First-principles data

Q: What does r²SCAN give for Ni3N (space group P6322)?
A: The ρel-ph (T = 300 K, lowest-resistivity direction) is 17.17 μΩ-cm.